Simulation summary

Crystal	Space group	Functional	Unscreened plasma energy of free electrons [eV]	Least unscreened plasma energy over polarisations [eV]	Lowest plasmon [eV]	Width of clear window above plasmon [eV]	Sunlight absorbed by an opaque piece [%]	Daylight through a 10 nm film [%]
orthorhombic Sc5As4Te	Immm, no. 71	r²SCAN	3.08	2.47	0.84	0.00	60	34